Simulation summary

| Formula | Space group | System | Method | Result |
|---|---|---|---|---|
| K2CrH2F8 | P21/c | - | r2SCAN+U | saturation magnetization 0.13 T |
| CaPd4Sn12 | Im-3 | - | r²SCAN | Drude plasma energy ħΩ_p 3.19 eV; root-mean-square Fermi velocity 4.50 ×10⁵ m/s; bulk resistivity × electron mean free path 24.3 ×10⁻¹⁶ Ω m² |
| ZnBaO₂ | P3₁21 | n-type conduction | HSE06 + SOC | thermoelectric power at 600 K and a carrier density of 1e+18 cm⁻³ -462 μV/K; thermoelectric power at 600 K and a carrier density of 1e+19 cm⁻³ -268 μV/K; thermoelectric power at 600 K and a carrier density of 1e+20 cm⁻³ -102 μV/K |
| Pm-3m VIr3(110) on P42/mnm TaO2(110) | - | - | r2SCAN+rVV10 | interface separation energy 2.84 J m⁻²; shortest nearest-neighbor distance across the interface 1.86 Å; contact potential Vc 0.878 eV |